Calculated properties

FeLi2O8P2Zn (#11) was studied in r2SCAN+U, where its distance to the convex hull equals 13 meV atom⁻¹ and its D_calc equals 3.77 g/cm³.

Within HSE, As4GaIn4P (#8) is found to have a calculated band gap of 0.65 eV.

Within r²SCAN, Nb2Pd9Al (P4/mmm) is found to have an electric field gradient V_zz at Nb of 1.68 ×10²¹ V/m², an EFG asymmetry parameter η at the Nb site of 0.00, a magnitude of e²qQ/h at the Nb site of 13.0 MHz, a highest nuclear quadrupole resonance frequency of niobium of 2.17 MHz, an electric field gradient V_zz at Al of 0.05 ×10²¹ V/m² and an EFG asymmetry parameter η at the Al site of 0.00.

Within GGA-PBEsol, CsK3SSe (R3m) is found to have an orientationally averaged electronic relative permittivity ε_r,∞ of 3.394, a long-wavelength refractive index n_∞ averaged over polarisation directions of 1.842 and a signed birefringence (n_ε − n_ω) of -0.009.

Within r²SCAN, zircon-type BO4Ta is found to have a modulus of rigidity of 171 GPa and an elastic modulus of 432 GPa.

Within MACE-MPA-0 (machine-learned potential), Bi incorporated on the Nb sublattice (BiNb) in InNbO4 (#13) (1 in every 4 substituted) is found to have a ΔE_sub of 6.29 eV.

Cl6H2Te (#15) was studied in r2SCAN+rVV10, where its VB1–VB2 splitting equals 0.25 eV.

Within r2SCAN with spin–orbit coupling, electrons in BaSrZnP2 (Cmc21) (remark: The undoped crystal's own electrons and holes change the coefficient by 10 μV/K or more up to 10¹⁸ per cm³ at 900 K, and the second set's often at heavier doping and lower temperature too. Those values hang on the gap, and on giving electrons and holes the same relaxation time. r2SCAN usually makes a gap too narrow. HSE06 gives these bands a gap of 1.28 eV) is found to have a thermoelectric power (TEP) at 600 K with doping of 1e+18 per cubic centimetre of -500 μV/K, a thermoelectric power (TEP) at 600 K with doping of 1e+19 per cubic centimetre of -304 μV/K, a thermoelectric power (TEP) at 600 K with doping of 1e+20 per cubic centimetre of -134 μV/K and a thermoelectric power (TEP) at 600 K with doping of 1e+21 per cubic centimetre of -46 μV/K.

amorphous Co59Fe30Nb11 was studied in r²SCAN (remark: a learned potential made the glass), where its material density equals 8.53 g/cm³.

Within r²SCAN, CuAgAl2Te4 (Aem2) is found to have a conduction-band effective mass of 0.17 m₀.

Within r²SCAN, the neutral H vacancy (VH) in Ti2CH (#166) (H-rich growth conditions) is found to have a formation energy E_f of 0.87 eV.

MnCoFe2 (P4/mmm) (3 + 3 superlattice) was studied in PBEsol+DMFT, where its largest lasting magnetic moment of any d shell in the paramagnetic regime equals 2.248 Bohr magnetons and its largest instantaneous d-shell magnetic moment equals 2.690 Bohr magnetons.